Simulation summary

According to r²SCAN, Rh$_2$CrGa (P4/mmm, no. 123) has a worst-axis resistivity scaling figure of merit ρ$_0$ × λ of 15.4 ×10⁻¹⁶ Ω m².

According to rev-vdW-DF2, ZnH$_2$ (Cmce, no. 64) has an E$_{form}$ of 0.29 eV per atom.

At the r²SCAN+rVV10 level, NH4Zn(NH3)PO4 (P21/c) shows a mean Bader charge on zinc atoms of 1.34 e, a mean Bader charge on phosphorus atoms of 3.86 e, a mean Bader charge on oxygen atoms of -1.53 e, a mean Bader charge on nitrogen atoms of -1.23 e and a mean Bader charge on hydrogen atoms of 0.48 e.

According to r²SCAN+rVV10, Cs$_2$GeSe$_4$ (110) (C2/m, no. 12) (top layer Cs, then Se) has an out-of-plane displacement of outer cesium atoms (positive away from the slab centre) of -0.25 Å.